| Formula | Symmetry | System | Method | Result |
|---|---|---|---|---|
| orthorhombic Ba2GeTe5Y | No. 36 | - | r2SCAN+rVV10 | number of electrons in occupied 5p states per Ba atom 6.0; occupied Ba 5p band center relative to the Fermi level -13.78 eV; number of electrons in occupied 4d states per Y atom 1.8; number of electrons in occupied 4s states per Ge atom 1.6; occupied Ge 4s band center relative to the Fermi level -8.80 eV; number of electrons in occupied 4p states per Ge atom 2.4 |
| triclinic C7H14NNaO9P2 | No. 2 | - | r2SCAN+rVV10 | energy separation ΔE to the next valence band 0.01 eV |
| tetragonal CrIr9V2 | No. 123 | - | r²SCAN | N(E_F) with SOC 0.68 per eV per atom; E_coh (SOC) 6.29 eV per atom |
| cubic ordered Cd0.25Zn0.75S | No. 215 | native sulfur interstitial | r2SCAN with HSE06 band edges | (2+/+) defect level above the top of the valence band 0.51 eV; (2+/+) defect level below the bottom of the conduction band 2.43 eV; (+/0) defect level above the top of the valence band 0.68 eV; (+/0) defect level below the bottom of the conduction band 2.26 eV |
| monoclinic Ag5La4Ru2 | No. 10 | - | r²SCAN | number of electrons in occupied 5d states per La atom 2.2; occupied La 5d band center relative to the Fermi level -2.12 eV; number of electrons in occupied 4f states per La atom 0.2; occupied La 4f band center relative to the Fermi level -1.76 eV; number of electrons in occupied 4d states per Ru atom 7.4; occupied Ru 4d band center relative to the Fermi level -1.99 eV |
| cubic AgBa2O6Ta | No. 225 | - | r²SCAN | average Bader charge of Ag 1.25 e; average Bader charge of Ba 1.61 e; average Bader charge of Ta 2.92 e; average Bader charge of O -1.23 e |
| BiScS3 | P21/m | at 600 K | r2SCAN+rVV10 | a-axis lattice thermal conductivity of a single 100 nm grain 0.95 W m-1 K-1; lattice thermal conductivity along the b axis within a single 100 nm grain 2.0 W m-1 K-1; intragranular κ_lat along the c axis (grain size 100 nm) 0.72 W m-1 K-1 |
| monoclinic ordered Ba0.5Ca0.5S2 | No. 13 | - | GGA-PBEsol | volume per atom 25 A^3/atom |
| tetragonal Sb5SnY8 | No. 82 | - | r2SCAN+rVV10 | magnetic moment per atom 0.3 μ_B/atom |
| MoSSe | Cm | - | r2SCAN+rVV10 | calculated minimum vertical band gap 1.601 eV |
| monoclinic Cu2GeHgSe2Te2 | No. 5 | - | r2SCAN+rVV10 | single-crystal elastic constant C46 -0.3 GPa |
| monoclinic C10H10ClNO3 | No. 4 | - | r2SCAN+rVV10 | single-crystal elastic constant C46 0.7 GPa |